| Compound | Space group | Case | Method | Remark | Result |
|---|---|---|---|---|---|
| monoclinic MgAl2I8 | C2/m | - | r2SCAN+rVV10 shifted to the HSE06 gap | - | E_onset (direct absorption, α = 1/μm) 3.99 eV; calculated absorption onset relative to the band gap 0.24 eV; E_onset (direct absorption, α = 10/μm) 4.80 eV; 589 nm absorption coefficient due to k-conserving transitions 0.00 per μm; theoretical maximum power conversion efficiency of a 0.5 μm thick solar cell from direct absorption 0.1 % |
| monoclinic Rb5ICl4 | C2/m | - | r2SCAN+rVV10 | - | electric field gradient V_zz at I 3.45 ×10²¹ V/m²; η_Q(I) 0.72; absolute value of the nuclear quadrupole coupling constant of iodine 57.4 MHz; max. NQR freq. (I) 15.9 MHz |
| rhombohedral NiPt | R-3m | +1.5% biaxial strain in the (10-10) plane | PBEsol+DMFT | - | highest long-lived on-site d-electron moment in the paramagnetic (PM) phase 0.553 Bohr magnetons; largest instantaneous d-shell magnetic moment 1.062 Bohr magnetons; quasiparticle mass enhancement 2.435 |
| CaRh4Ge6 | I-42m | - | DFT (r2SCAN) | - | reflectance at 450 nm 49 %; reflectance at 550 nm 51 %; reflectance at 633 nm 48 %; reflectance at 650 nm 48 % |
| monoclinic AgMn(SeO4)2 | C2/m | - | DFT (r2SCAN) | - | ΔE_f -0.89 eV per atom |
| CsRuHBr6 | P-1 | - | r2SCAN+rVV10 | - | ΔE_f -0.71 eV per atom |
| trigonal K2Ge4O7 | P-3m1 | - | DFT (r2SCAN) | - | hole effective mass m_h* in the (001) plane 5.0 m0; effective mass of holes in the c direction 1.3 m0 |
| tetragonal Tl7Bi | I4/mmm | (114)-oriented surface | DFT (r2SCAN) | on (114), next to Bi and Tl | energy barrier for dissociating gaseous H2 on the surface (r²SCAN) 1.797 eV; H2 dissociation TS energy (r2SCAN) 1.80 eV |
| film of tetragonal SnO2(100) on cubic FeSi(100) | - | - | r2SCAN+rVV10 | - | ideal work of separation (W_sep) 1.80 J m⁻²; shortest interatomic distance across the interface 1.68 Å; interfacial dipole 1.78 eV |
| monoclinic Hf2Nb4Ga3C3 | C2/c | - | DFT (r2SCAN) | - | density of states at the Fermi level with spin-orbit coupling 0.28 per eV per atom |
| BaMnCoP2 | - | (100) film, about 8 Å thick, with Ni for the outermost Mn | PBEsol+DMFT | - | highest long-lived on-site d-electron moment in the paramagnetic (PM) phase 0.965 Bohr magnetons; largest instantaneous d-shell magnetic moment 2.147 Bohr magnetons; quasiparticle mass enhancement 1.616 |
| PbCdTeO6 | P-31c | - | hybrid DFT (HSE06) | - | calculated bandgap energy 0.60 eV |
| La2NSeF | C2/m | - | SG4 | - | calculated bandgap energy 1.96 eV |
| orthorhombic RbGeON | Pca2_1 | - | hybrid DFT (HSE06) | - | calculated min. direct gap 4.31 eV; calculated electronic band gap E_g with SOC included 4.30 eV |
| rhombohedral Cd4Te3Se | R3m | electron trapped by its own lattice distortion | r2SCAN+rVV10 | no self-trapped carrier was found | trapping energy 0.00 eV |
| Si39C41 | Pm | - | hybrid DFT (HSE06) | - | atomic volume 10.2 Å3/atom |
| Sr2Zn2AsP2 | C2/m | - | DFT (r2SCAN) | - | average Bader charge of Sr 1.43 e; average Bader charge of Zn 0.56 e; average Bader charge of As -1.20 e; average Bader charge of P -1.39 e |
| hexagonal BaCaAs2 | P-6m2 | - | HSE06+SOC | - | equilibrium electron-hole pair density of the undoped crystal at 300 K 1.8e+15 cm^-3; equilibrium electron-hole pair density of the undoped crystal at 600 K 3.8e+17 cm^-3; equilibrium electron-hole pair density of the undoped crystal at 900 K 3.2e+18 cm^-3 |
| CuRhSe4 | C2/m | - | DFT (r2SCAN) | - | plasma energy 2.66 eV; root mean square (RMS) electron velocity on the Fermi surface 4.51 ×10⁵ m/s; product of electrical resistivity ρ and carrier mean free path λ 33.6 ×10⁻¹⁶ Ω m²; minimum plasma energy ħω_p 1.97 eV; highest plasma frequency ω_p in any direction 2.95 eV; ρλ along the most favorable axis 29.1 ×10⁻¹⁶ Ω m² |
| tetragonal RbNa2Cd2F7 | I4/mmm | - | DFT (r2SCAN) | - | energy separation ΔE to the next valence band 0.00 eV |
| orthorhombic Ba2U2O7 | Imma | - | r2SCAN+U | - | average on-site harmonic force constant for barium 88 N/m; average on-site harmonic force constant for uranium 474 N/m; average on-site harmonic force constant for oxygen 135 N/m |
| tetragonal LaMgGaTe4 | I-4 | - | r2SCAN+rVV10 | - | crystal density 5.53 g cm⁻³; energy relative to competing phases 81 meV per atom; crystal binding energy relative to isolated atoms 3.76 eV per atom |
| Ni2RuZn | P4/mmm | - | DFT (r2SCAN) | - | n(Ni 3d) per atom summed over filled states 8.9; E_F-referenced center of mass of the occupied Ni 3d partial DOS -2.15 eV; n(Ru 4d) per atom summed over filled states 7.3; E_F-referenced center of mass of the occupied Ru 4d partial DOS -3.31 eV; n(Zn 3d) per atom summed over filled states 10; E_F-referenced center of mass of the occupied Zn 3d partial DOS -7.59 eV |
| PrPd2Si2 | I4/mmm | (112) surface | DFT (r2SCAN) | - | E_surf 1.36 J m⁻² |